Computed values

| compound | symmetry | system | method | result | measured |
|---|---|---|---|---|---|
| Ca2Ir3Si | R-3m | - | r2SCAN | unit-cell parameter a 5.495 Å; c 11.84 Å | - |
| Cu2CdGeSeTe3 | Cm | +0.75% biaxial strain in the (001) plane | r2SCAN | unit-cell parameter a 8.658 Å; b-axis lattice constant 8.677 Å; c 7.220 Å; mass density 5.873 g/cm^3; average distance from each atom to its closest neighbor 2.520 Å; minimum distance from Te to its nearest neighbors 2.568 Å | - |
| SnIn2Au2Sb | R3m, #160 | - | r2SCAN | unit-cell parameter a 4.624 Å; c 24.11 Å; mass density 9.641 g/cm^3; average distance from each atom to its closest neighbor 2.859 Å | - |
| MoN2 | P-6m2 | at 10 GPa | r2SCAN | unit-cell parameter a 2.876 Å; c 3.862 Å; mass density 7.440 g/cm^3; average distance from each atom to its closest neighbor 1.613 Å; minimum distance from N to its nearest neighbors 1.383 Å; distance from nitrogen to the furthest atom in its first coordination sphere 1.383 Å | - |
| YbNaCs2Cl6 | Fm-3m, #225 | bromine on the chlorine site (BrCl), site fraction 1/24 | PBEsol | unit-cell parameter a 10.61 Å; ⟨d⟩ from the doped site to its 2 NNs 2.744 Å; lattice volume change on a per-atom basis 0.768 % | - |
| AlBN2 | P-4m2 | at 7.5 GPa | r2SCAN | unit-cell parameter a 2.775 Å; c 4.082 Å; mass density 3.475 g/cm^3; average distance from each atom to its closest neighbor 1.680 Å; minimum distance from B to its nearest neighbors 1.633 Å; distance from boron to the furthest atom in its first coordination sphere 1.633 Å | - |
| 2H-molybdenum(IV) selenide | - | - | BEEF-vdW | unit-cell parameter a 3.334 Å; c 14.021 Å | a = 3.29, c = 12.9 Å (hexagonal, 298 K) |
| GaAl2P2Sb | Imm2 | Bi substituting for Sb, 1 in 5 | r2SCAN | unit-cell parameter a 4.036 Å; b-axis lattice constant 4.037 Å; c 17.11 Å; ⟨d⟩ from the doped site to its 4 NNs 2.650 Å; lattice volume change on a per-atom basis 0.594 % | - |